Calculated properties

## tetragonal MnPd₆In [P4/mmm]
r2SCAN results
bulk modulus: 162 GPa

## monoclinic CdSe₂O₅ [C2/c]
r2SCAN results
bulk modulus: 37 GPa

## SnTa3S6 [P63/mcm]
r2SCAN results
bulk modulus: 70 GPa

## triclinic Li₂ZnCdIn₂Se₆ [P1]
PBEsol results
bulk modulus: 39 GPa

## orthorhombic Sr₃In₂SnGe [Imm2]
HSE06 results
bulk modulus: 37 GPa

## avogadrite (potassium tetrafluoroborate)
r2SCAN results
bulk modulus: 24 GPa

## monoclinic CoTi₂S₄ [C2/m]
r2SCAN results
bulk modulus: 83 GPa

## α-rubidium azide
r2SCAN+rVV10 results
bulk modulus: 24 GPa
experiment: bulk modulus 24 GPa

## rhombohedral Nb₄W₂AgCu [R3̄m]
r2SCAN results
bulk modulus: 200 GPa

## PdGa2Br8 [C2/m]
r2SCAN+rVV10 results
bulk modulus: 11 GPa

## cubic TiGa₇ [Fm3̄m], cell parameters taken from TiAl₇
SevenNet-l3i5 (machine-learned potential) results
bulk modulus: 96 GPa

## triclinic ordered TiTa₀.₅Nb₁.₅ [P1̄]
r2SCAN results
bulk modulus: 155 GPa